Within r2SCAN, intermetallic Mg₅In₆Al (space group Immm) is found to have a 5s orbital population per In atom (occupied states) of 1.4, an indium 5s band centre (filled states only, Fermi level at zero) of -5.36 eV, a 5p orbital population per In atom (occupied states) of 2.6, an indium 5p band centre (filled states only, Fermi level at zero) of -3.19 eV, a 3p orbital population per Al atom (occupied states) of 2.1 and an aluminum 3p band centre (filled states only, Fermi level at zero) of -3.74 eV.
intermetallic TaFePt₆ (space group P4/mmm) was studied in r2SCAN, where its 5d orbital population per Ta atom (occupied states) equals 3.8, its tantalum 5d band centre (filled states only, Fermi level at zero) equals -4.30 eV, its 3d orbital population per Fe atom (occupied states) equals 6.3, its iron 3d band centre (filled states only, Fermi level at zero) equals -4.31 eV, its 5d orbital population per Pt atom (occupied states) equals 9.0 and its platinum 5d band centre (filled states only, Fermi level at zero) equals -4.00 eV.
Within r2SCAN+U, LaCu₃Mn₄O₁₂ (lanthanum copper manganese oxide) (space group Im3̄) is found to have a 3d orbital population per Mn atom (occupied states) of 4.8, a manganese 3d band centre (filled states only, Fermi level at zero) of -4.89 eV, a 2p orbital population per O atom (occupied states) of 5.0 and an oxygen 2p band centre (filled states only, Fermi level at zero) of -3.99 eV.
SrAgGa2 (space group R-3m) was studied in r2SCAN, where its 4d orbital population per Ag atom (occupied states) equals 9.7, its silver 4d band centre (filled states only, Fermi level at zero) equals -5.24 eV, its 4s orbital population per Ga atom (occupied states) equals 1.4, its gallium 4s band centre (filled states only, Fermi level at zero) equals -5.83 eV, its 4p orbital population per Ga atom (occupied states) equals 2.5 and its gallium 4p band centre (filled states only, Fermi level at zero) equals -2.18 eV.
SrMg₃₀TiO₃₂ (strontium magnesium titanium oxide) (space group P4/mmm) was studied in r2SCAN+U, where its 3d orbital population per Ti atom (occupied states) equals 2.7, its barycentre of the filled part of the Ti 3d band referenced to the valence band edge E_v equals -1.77 eV, its 2p orbital population per O atom (occupied states) equals 5.5 and its barycentre of the filled part of the O 2p band referenced to the valence band edge E_v equals -5.75 eV.
Ba4ErRu3O12 (space group Cm) was studied in r2SCAN, where its 2p orbital population per O atom (occupied states) equals 5.0 and its barycentre of the filled part of the O 2p band referenced to the valence band edge E_v equals -3.67 eV.
Within r2SCAN, ferroelectric caesium dihydrogen phosphate is found to have a 2p orbital population per O atom (occupied states) of 5.1 and a barycentre of the filled part of the O 2p band referenced to the valence band edge E_v of -2.68 eV.
Within r2SCAN, CLa₅O₄ (space group I4/m) is found to have a 2p orbital population per O atom (occupied states) of 4.8 and an oxygen 2p band centre (filled states only, Fermi level at zero) of -5.02 eV.
Within r2SCAN+rVV10, Rb4Ag2SbAs (space group Amm2) is found to have a 5p orbital population per Sb atom (occupied states) of 4.5, a barycentre of the filled part of the Sb 5p band referenced to the valence band edge E_v of -0.89 eV, a 4s orbital population per As atom (occupied states) of 1.8, a barycentre of the filled part of the As 4s band referenced to the valence band edge E_v of -9.43 eV, a 4p orbital population per As atom (occupied states) of 4.5 and a barycentre of the filled part of the As 4p band referenced to the valence band edge E_v of -0.88 eV.
Pt2HfGe (space group Cmcm) was studied in r2SCAN, where its 5d orbital population per Pt atom (occupied states) equals 8.9, its platinum 5d band centre (filled states only, Fermi level at zero) equals -4.32 eV, its 5d orbital population per Hf atom (occupied states) equals 2.9, its hafnium 5d band centre (filled states only, Fermi level at zero) equals -3.49 eV, its 4s orbital population per Ge atom (occupied states) equals 1.4 and its germanium 4s band centre (filled states only, Fermi level at zero) equals -10.26 eV.
Within r2SCAN, Co₃Al₂Si₃ (cobalt aluminum silicide) (space group P1̄) is found to have a 3d orbital population per Co atom (occupied states) of 8.1, a cobalt 3d band centre (filled states only, Fermi level at zero) of -2.68 eV, a 3p orbital population per Al atom (occupied states) of 2.2, an aluminum 3p band centre (filled states only, Fermi level at zero) of -5.41 eV, a 3p orbital population per Si atom (occupied states) of 2.9 and a silicon 3p band centre (filled states only, Fermi level at zero) of -5.28 eV.
intermetallic Zr₅Ru₆Ga (space group Immm) was studied in r2SCAN, where its 4d orbital population per Zr atom (occupied states) equals 2.9, its zirconium 4d band centre (filled states only, Fermi level at zero) equals -2.79 eV, its 4d orbital population per Ru atom (occupied states) equals 7.4, its ruthenium 4d band centre (filled states only, Fermi level at zero) equals -2.46 eV, its 4s orbital population per Ga atom (occupied states) equals 1.1 and its gallium 4s band centre (filled states only, Fermi level at zero) equals -7.13 eV.
Within r2SCAN+rVV10, C₁₄H₁₀CuN₆O₄ (space group Cc) is found to have a 3d orbital population per Cu atom (occupied states) of 9.2, a barycentre of the filled part of the Cu 3d band referenced to the valence band edge E_v of -2.39 eV, a 2p orbital population per C atom (occupied states) of 2.6, a barycentre of the filled part of the C 2p band referenced to the valence band edge E_v of -5.47 eV, a 2p orbital population per O atom (occupied states) of 4.7 and a barycentre of the filled part of the O 2p band referenced to the valence band edge E_v of -4.50 eV.
Within r2SCAN+U+rVV10, CsIn₂CrCl₆ (cesium indium chromium chloride) (space group Pmn2₁) is found to have a 5p orbital population per Cs atom (occupied states) of 6.0, a barycentre of the filled part of the Cs 5p band referenced to the valence band edge E_v of -8.10 eV, a 5s orbital population per In atom (occupied states) of 1.9, a barycentre of the filled part of the In 5s band referenced to the valence band edge E_v of -2.52 eV, a 5p orbital population per In atom (occupied states) of 0.9 and a 3d orbital population per Cr atom (occupied states) of 4.5.
Within r2SCAN, Sc₂Rh₅P₂ (scandium rhodium phosphide) (space group P4/mmm) is found to have a 3d orbital population per Sc atom (occupied states) of 1.7, a scandium 3d band centre (filled states only, Fermi level at zero) of -2.50 eV, a 4d orbital population per Rh atom (occupied states) of 8.3, a rhodium 4d band centre (filled states only, Fermi level at zero) of -2.78 eV, a 3p orbital population per P atom (occupied states) of 3.5 and a phosphorus 3p band centre (filled states only, Fermi level at zero) of -5.45 eV.
ZrTi3In2N2 (space group P3m1) was studied in r2SCAN, where its 4d orbital population per Zr atom (occupied states) equals 2.9, its zirconium 4d band centre (filled states only, Fermi level at zero) equals -2.56 eV, its 3d orbital population per Ti atom (occupied states) equals 2.7, its titanium 3d band centre (filled states only, Fermi level at zero) equals -2.57 eV, its 5s orbital population per In atom (occupied states) equals 1.1 and its indium 5s band centre (filled states only, Fermi level at zero) equals -5.87 eV.
Within r2SCAN, Ba₂BiAlO₆ (barium bismuth aluminum oxide) (space group R3̄m) is found to have a 5p orbital population per Ba atom (occupied states) of 5.9, a barycentre of the filled part of the Ba 5p band referenced to the valence band edge E_v of -10.68 eV, a 6s orbital population per Bi atom (occupied states) of 0.9, a barycentre of the filled part of the Bi 6s band referenced to the valence band edge E_v of -8.92 eV, a 6p orbital population per Bi atom (occupied states) of 1.2 and a barycentre of the filled part of the Bi 6p band referenced to the valence band edge E_v of -4.16 eV.
Within r2SCAN, LaYRh₄Ge₄ (lanthanum yttrium rhodium germanide) (space group P4/mmm) is found to have a 5d orbital population per La atom (occupied states) of 2.1, a lanthanum 5d band centre (filled states only, Fermi level at zero) of -2.95 eV, a 4f orbital population per La atom (occupied states) of 0.2, a lanthanum 4f band centre (filled states only, Fermi level at zero) of -2.14 eV, a 4d orbital population per Y atom (occupied states) of 2.0 and an yttrium 4d band centre (filled states only, Fermi level at zero) of -2.79 eV.
Within r2SCAN, intermetallic Y₃InAl₃ (space group C2/m) is found to have a 3p orbital population per Al atom (occupied states) of 2.4 and an aluminum 3p band centre (filled states only, Fermi level at zero) of -2.16 eV.
Within r2SCAN+rVV10, C17H16HgO2S2 (space group P21) is found to have a 2p orbital population per O atom (occupied states) of 4.4, a barycentre of the filled part of the O 2p band referenced to the valence band edge E_v of -4.06 eV, a 3p orbital population per S atom (occupied states) of 4.1 and a barycentre of the filled part of the S 3p band referenced to the valence band edge E_v of -2.68 eV.
intermetallic Ca₄Al₃Sn (space group Pmm2) was studied in r2SCAN, where its 3p orbital population per Al atom (occupied states) equals 2.9, its aluminum 3p band centre (filled states only, Fermi level at zero) equals -1.59 eV, its 5s orbital population per Sn atom (occupied states) equals 1.5, its tin 5s band centre (filled states only, Fermi level at zero) equals -7.34 eV, its 5p orbital population per Sn atom (occupied states) equals 3.7 and its tin 5p band centre (filled states only, Fermi level at zero) equals -2.01 eV.
Mg5In4Al (space group P4/mmm) was studied in r2SCAN, where its 5s orbital population per In atom (occupied states) equals 1.5, its indium 5s band centre (filled states only, Fermi level at zero) equals -5.34 eV, its 5p orbital population per In atom (occupied states) equals 2.7, its indium 5p band centre (filled states only, Fermi level at zero) equals -3.04 eV, its 3p orbital population per Al atom (occupied states) equals 2.8 and its aluminum 3p band centre (filled states only, Fermi level at zero) equals -3.08 eV.
YbMg₂RuH₈ (ytterbium magnesium ruthenium hydride) (space group P3̄m1) was studied in r2SCAN, where its 5d orbital population per Yb atom (occupied states) equals 1.6, its barycentre of the filled part of the Yb 5d band referenced to the valence band edge E_v equals -5.42 eV, its 4f orbital population per Yb atom (occupied states) equals 13.9, its barycentre of the filled part of the Yb 4f band referenced to the valence band edge E_v equals -0.17 eV, its 4d orbital population per Ru atom (occupied states) equals 7.8 and its barycentre of the filled part of the Ru 4d band referenced to the valence band edge E_v equals -4.61 eV.
Pr₃Au₃Sb₄ (praseodymium gold antimonide) (space group I4̄3d) was studied in r2SCAN+rVV10, where its 5d orbital population per Pr atom (occupied states) equals 2.2, its barycentre of the filled part of the Pr 5d band referenced to the valence band edge E_v equals -2.50 eV, its 5d orbital population per Au atom (occupied states) equals 9.6, its barycentre of the filled part of the Au 5d band referenced to the valence band edge E_v equals -5.02 eV, its 5s orbital population per Sb atom (occupied states) equals 1.6 and its barycentre of the filled part of the Sb 5s band referenced to the valence band edge E_v equals -9.11 eV.